PdScF<sub>6</sub> [P-1, No. 2]
functional: r2SCAN
d<sub>NN</sub>(Pd–F): 1.96 Å
d<sub>NN</sub>(Sc–F): 1.97 Å

KBaBi<sub>2</sub>CrTc<sub>3</sub>O<sub>12</sub> [R3, No. 146]
functional: r2SCAN
net spin moment: 0.00 μB per atom

PdNiCuIn<sub>2</sub> [P3m1, No. 156]
functional: r2SCAN
mean atomic volume: 16.9 Å^3/atom

InGa<sub>2</sub>Sb<sub>3</sub> [Pmm2, No. 25]
functional: PBEsol
remark: without LO-TO splitting
top zone-centre optical mode: 213 cm-1

Ca<sub>5</sub>Au<sub>4</sub> [P2<sub>1</sub>/c, No. 14]
functional: r2SCAN
d<sub>NN</sub>(Au–Au): 2.86 Å
d<sub>NN</sub>(Ca–Au): 2.96 Å

B2 cobalt monosilicide
functional: r²SCAN+rVV10
mean atomic volume: 10.5 Å^3/atom

Hf<sub>2</sub>ZrN<sub>4</sub> [Cmcm, No. 63], (011)-oriented surface, outermost layer N, subsurface N, Hf, N, Zr and Hf, from the bulk band edges
functional: HSE06
E<sub>vac</sub> − E<sub>VBM</sub>: 5.91 eV

Ba<sub>2</sub>Au<sub>3</sub>ZnGe<sub>4</sub> [P-4m2, No. 115]
functional: r2SCAN
σ<sub>abs</sub>/V for a small spherical nanoparticle in water at λ = 400–700 nm: 19 μm²/μm³
σ<sub>abs</sub>/V for a small spherical nanoparticle in water at λ = 700–1350 nm: 7.0 μm²/μm³

P6/mmm TaB2(10-12) on P4/nmm BaHBr(001)
functional: r²SCAN+rVV10
shortest interfacial contact distance: 2.80 Å
interface dipole: 0.22 eV

La6SiSe2S3 [C2/m]
functional: r²SCAN+rVV10
La-5d N(E<sub>F</sub>) per eV per La atom: 0.55
La-4f N(E<sub>F</sub>) per eV per La atom: 0.12
Si-3p N(E<sub>F</sub>) per eV per Si atom: 0.15
Se-4p N(E<sub>F</sub>) per eV per Se atom: 0.053
S-3p N(E<sub>F</sub>) per eV per S atom: 0.043

ScHf<sub>3</sub>Rh<sub>4</sub> [Pmmm, No. 47]
functional: r2SCAN
lightness (L*): 69
CIE a*: 13
CIE b*: 11
colour coordinate C* (CIELAB): 17

Ga2GeO5 [Pnnm]
functional: r2SCAN
Fröhlich coupling constant α for electrons: 1.51
stabilisation energy of the electron polaron: 109 meV
electron polaron effective mass: 0.42 m_0
Fröhlich coupling constant α for holes: 5.92
mean longitudinal optical phonon energy: 71 meV